Computed values

According to DFT-r2SCAN, a-Zr51Mo49 (remark: a learned potential made the glass) has a density of 7.95 g/cm³.
At the r2SCAN+rVV10 level, melt-quenched amorphous Al0.54Zr0.24Sc0.22O1.12N0.33 (remark: a learned potential made the glass) shows a density of 4.000 g/cm³, a Young's modulus of 152.387 GPa, a mean coordination of the cations of 5.132, a mean bond length of 1.996 Å and a formation energy of -2.961 eV/atom.
At the DFT-r2SCAN level, TiNb2S4 [C2/m] shows a density of 4.87 g/cm³.
At the DFT-r2SCAN level, Sr4Al2Ge2BiAs [Pm] shows a density of 4.364 g/cm³, a mean distance to the nearest neighbour of 2.746 Å, a lattice constant a of 7.849 Å, a lattice constant b of 4.298 Å, a lattice constant c of 9.815 Å and a β of the conventional cell of 106.7 °.
According to DFT-r2SCAN, In3Ge2 (indium germanide) [R-3m] has a density of 5.98 g/cm³, an energy above competing phases of 156 meV/atom, a cohesive energy of 2.84 eV/atom and a states at Fermi level of 0.36 per eV per atom.
At the DFT-r2SCAN level, Ru4ZnSi3 [P4/nbm] shows a density of 9.16 g/cm³, an energy above competing phases of 0 meV/atom, a cohesive energy of 5.63 eV/atom and a states at Fermi level of 0.33 per eV per atom.
At the a learned potential level, melt-quenched amorphous Si0.8Al0.14Ti0.06O1.17N0.5 shows a density of 2.615 g/cm³, a number density of 76.732 atoms/nm³ and a mean coordination of the cations of 4.058.
According to DFT-r2SCAN, SiO2 [C2/m] has a density of 1.76 g/cm³. Experiment gives SiO2 (tridymite, orthorhombic) a density of 2.27 g/cm³.
According to r2SCAN+rVV10, melt-quenched amorphous GeO2-TiO2-Nb2O5 (molar ratio 43.8:37.9:18.3) (remark: a learned potential made the glass) has a density of 3.922 g/cm³, a Young's modulus of 62.438 GPa, a mean coordination of the cations of 4.865, a mean bond length of 1.862 Å and a formation energy of -2.559 eV/atom.
According to r2SCAN+rVV10, melt-quenched amorphous TiO2-Nb2O5-Ta2O5-HfO2 (molar ratio 40:17.3:16:26.7) (remark: a learned potential made the glass) has a density of 5.95 g/cm³.
According to DFT-r2SCAN, RhNi2Ag3 intermetallic [P4/mmm] has a density of 10.47 g/cm³, a mean distance to the nearest neighbour of 2.688 Å, a lattice constant a of 2.709 Å, a lattice constant c of 11.76 Å and a mean distance from the Ag site to its 14 nearest neighbours of 2.881 Å.
According to DFT-r2SCAN, Ca17AgMo5TcO36 [P1] has a density of 3.90 g/cm³, an energy above competing phases of 14 meV/atom and a cohesive energy of 5.69 eV/atom.
At the DFT-r2SCAN level, ordered KCd0.5Zn0.5F3 [Fm-3m] shows a density of 4.11 g/cm³, an energy above competing phases of 10 meV/atom and a cohesive energy of 3.71 eV/atom.
At the DFT-r2SCAN level, CuHg2GaTeSe2S [P1] shows a density of 6.821 g/cm³, a mean distance to the nearest neighbour of 2.448 Å, a lattice constant a of 5.858 Å, a lattice constant b of 5.874 Å, a lattice constant c of 7.286 Å and a mean distance from Te to its 4 nearest neighbours of 2.693 Å.
At the r2SCAN+rVV10 level, melt-quenched amorphous Ta2O5-SrO-ZrO2-SiO2 (molar ratio 41.8:25.5:25.5:7.1) (remark: a learned potential made the glass) shows a density of 6.55 g/cm³.
At the DFT-r2SCAN level, Sc2WFe5B2 (scandium tungsten iron boride) [P4/mbm] shows a density of 7.80 g/cm³.
At the DFT-r2SCAN level, a random solid solution of Lu2Ru0.5Ti1.5O7 [Fd-3m] shows a density of 7.71 g/cm³.
At the r2SCAN+U level, RbTlCr2V6O16 [P1] shows a density of 5.38 g/cm³ and an energy above competing phases of 18 meV/atom.
At the r2SCAN+rVV10 level, CsCuTe3Se [P212121] shows a density of 5.48 g/cm³, an energy above competing phases of 27 meV/atom and a cohesive energy of 2.97 eV/atom.
According to r2SCAN+rVV10, ZnBeTe2 (zinc beryllium telluride) [P-4m2] has a density of 5.43 g/cm³, an energy above competing phases of 18 meV/atom and a cohesive energy of 3.12 eV/atom.
According to r2SCAN+D4, Bi2Se3 [C2/m] has a density of 7.44 g/cm³ and an energy above competing phases of 63 meV/atom. When Bi2Se3 (R-3m) is measured, the density is 7.66 g/cm³.
According to r2SCAN+rVV10, melt-quenched amorphous SnO2-Al2O3-ZnO (molar ratio 69.1:21.2:9.7) (remark: a learned potential made the glass) has a density of 5.64 g/cm³.
At the r2SCAN+rVV10 level, Y2SbO5 [P-1] shows a density of 5.77 g/cm³, an energy above competing phases of 73 meV/atom and a cohesive energy of 6.29 eV/atom.
According to r2SCAN+rVV10, Ba3AsN [C2/m] has a density of 5.52 g/cm³.